When Na$_5$Zr$_2$F$_{13}$ in C2/m is calculated with r2SCAN, harmonic, the maximum phonon frequency (r2SCAN) is 599 1/cm, the lowest r2SCAN vibrational frequency among modes that double the unit cell (negative for an imaginary mode) is 26 1/cm, the r2SCAN ratio of the top to the bottom of the first phonon gap (1 if gapless) is 1 and the volumetric heat capacity at 298 K in the harmonic approximation (r2SCAN) is 2.699 MJ/(m³·K).
We ran r2SCAN, harmonic on TlV$_5$Se$_8$ in Cm and found that its maximum phonon frequency (r2SCAN) is 307 1/cm, its lowest r2SCAN vibrational frequency among modes that double the unit cell (negative for an imaginary mode) is 16 1/cm, its r2SCAN ratio of the top to the bottom of the first phonon gap (1 if gapless) is 1, its one-dimensional root-mean-square displacement of thallium at 0 K from r2SCAN is 0.0561 angstrom, its mean vibration frequency of thallium atoms with the r²SCAN meta-GGA is 30 1/cm and its thallium mean force constant ⟨F⟩ calculated with r2SCAN is 14 N/m.